| crystal | symmetry | case | functional | remark | result |
|---|---|---|---|---|---|
| BaAlBO3F2 | P-62c | N_O, in the growth limit that most favours this defect | r2SCAN with HSE06 band edges | - | midgap formation energy 2.33 eV |
| BiPd8Mg2 | Immm | - | DFT (r2SCAN) | - | V_zz(Mg) -0.38 ×10²¹ V/m²; EFG asymmetry parameter η at the Mg site 0.14; abs(C_Q) for Mg 1.81 MHz; highest pure quadrupole resonance frequency of magnesium 0.540 MHz; V_zz(Bi) 22.9 ×10²¹ V/m²; EFG asymmetry parameter η at the Bi site 0.56 |
| Sb/6H-SiC(0001) metal-semiconductor junction | - | - | r2SCAN with HSE06 band edges | this method failed its lab check | Schottky barrier to the conduction band 0.65 eV; Schottky barrier to the valence band 2.26 eV |
| NiTi3 | Pm-3n | - | PET-OMat-S (machine-learned potential) | - | formation energy from the elements -0.20 eV per atom |
| SnPd2Pa2 | P4/mbm | - | DFT (r2SCAN) | - | formation energy from the elements -0.56 eV per atom |
| Y6GeSb3Se2 | C2/m | - | r2SCAN+rVV10 | - | hyperbolic window width 0.00 eV; average interband dielectric loss factor ε″ over the 800–2500 nm band 4.1 |
| La5Si3C | P63/mcm | - | DFT (r2SCAN) | - | La-5d N(E_F) per eV per La atom 0.66; La-4f N(E_F) per eV per La atom 0.11; Si-3p N(E_F) per eV per Si atom 1.13; C-2p N(E_F) per eV per C atom 0.88 |
| CaMgAgAlS4 | I-4 | - | DFT-PBEsol | - | hole effective mass (harmonic mean over directions) 1.930 mₑ; arithmetic mean of the Voigt and Reuss shear moduli 11.87 GPa; Young's modulus E in the Hill approximation 33.33 GPa; maximum zone-centre phonon frequency ω_max of the modelled cell 419.9 cm⁻¹; E_mix (ref. Mg2AgAlS4 and Ca2AgAlS4, both I-42m) -2.832 meV/atom; ν_H 0.404 |
| TaCrB3 | Cmcm | - | DFT (r2SCAN) | - | V_zz(Ta) 10.6 ×10²¹ V/m²; EFG asymmetry parameter η at the Ta site 0.58; abs(C_Q) for Ta 814 MHz; highest pure quadrupole resonance frequency of tantalum 168 MHz; V_zz(Cr) 2.37 ×10²¹ V/m²; EFG asymmetry parameter η at the Cr site 0.90 |
| InGa5Al2Sb8 | P1 | neutral Ga-on-Al antisite (site 1 of 2), 32-atom cell, from the pure elements | hybrid DFT (HSE06) | doubtful: it includes the strain energy of another functional's geometry | defect formation energy 0.09 eV |
| Cd5S4Se | R3m | - | DFT-PBEsol | - | average electron effective mass 0.09 mₑ |
| OsBaRb2O6 | R-3 | - | DFT (r2SCAN) | - | formation energy from the elements -1.79 eV per atom |